At the HSE06 level, CdLi2Se3SnTe (Cm) shows an average nearest-neighbor distance around Te (CN = 4) of 2.756 Å and an average nearest-neighbor distance around Se (CN = 4) of 2.582 Å.